Simulation summary

Task: estimate the r2SCAN+rVV10 result for SrAgBi [P63/mmc, #194].
Answer: unit cell volume (6 atoms) 177.2 Å³

Task: estimate the r2SCAN+rVV10 result for Y2Te2S [Ibam].
Answer: conventional cell volume (Z = 4) 584.8 Å³ and volume per atom 29.24 Å³